Computed values

Within PBEsol, NiPt₃Fe₂ [P4/mmm] is found to have a DOS near EF (about ±0.2 eV) of 1.062 states/eV per atom, a DOS spin polarization near EF of -25.84 % and a maximum site-projected spin moment of 2.888 Bohr magnetons.
Within r2SCAN+rVV10 with HSE06 band edges, Zn₃Mo₂O₉(102̄) covered by SiO₂(001) [P4₁2₁2] is found to have a valence band lineup (SiO₂ measured from Zn₃Mo₂O₉) of -0.992 eV and a conduction band lineup (SiO₂ measured from Zn₃Mo₂O₉) of 2.16 eV.
Within r2SCAN, Ta₂KRbO₆ [Fm3̄m] is found to have a ρ_calc of 7.49 g/cm^3, an energy above the lowest-energy combination of other phases of 14 meV atom⁻¹ and a cohesive energy of the solid of 6.33 eV per atom.
Within r2SCAN+SOC, conduction electrons in CaGeSe₂ [Pm] (remark: The undoped crystal's own electrons and holes change the coefficient by 10 μV/K or more up to 10¹⁸ per cm³ at 900 K, and the second set's often at heavier doping and lower temperature too. Those values hang on the gap, and on giving electrons and holes the same relaxation time. r2SCAN usually makes a gap too narrow. HSE06 gives these bands a gap of 1.05 eV) is found to have a maximum power factor per unit relaxation time (PF/τ) at 300 K of 5.9 ×10¹⁰ W/(m K² s), a maximum power factor per unit relaxation time (PF/τ) at 600 K of 24 ×10¹⁰ W/(m K² s) and a maximum power factor per unit relaxation time (PF/τ) at 900 K of 54 ×10¹⁰ W/(m K² s).
Within vdW-DF2, Pd8SbSe2 [C2/m] (remark: doubtful: it includes the strain energy of another functional's geometry) is found to have an enthalpy of formation of 0.05 eV per atom.
Within vdW-DF-cx, LuSe2 [Pnma] is found to have a ρ_calc of 6.85 g/cm^3 and an energy above the lowest-energy combination of other phases of 193 meV atom⁻¹.
Within r2SCAN+rVV10, IrTe₇Br₇ [P1̄] is found to have a first-neighbor distance r(Te–Br) of 2.54 angstrom, a first-neighbor distance r(Ir–Te) of 2.64 angstrom and a shortest Te–Te distance of 2.80 angstrom.
Ba6In2O [Fm-3m] was studied in r2SCAN, where its enthalpy of formation equals -0.88 eV per atom.